We ran DFT-r2SCAN on tetragonal Sr3Sc2O5Te (space group P4/mmm) and found that its hole eff. mass (directional harmonic avg.) is 0.659 m_e, its G_H is 49.15 GPa, its aggregate Young's modulus Y (VRH) is 124.5 GPa, its second-order elastic constant C11 is 177.2 GPa and its second-order elastic constant C12 is 94.91 GPa.

We ran DFT-r2SCAN on monoclinic Cs2SnF2Br4 (space group C2/m) (remark: doubtful) and found that its hole eff. mass (directional harmonic avg.) is 1.319 m_e.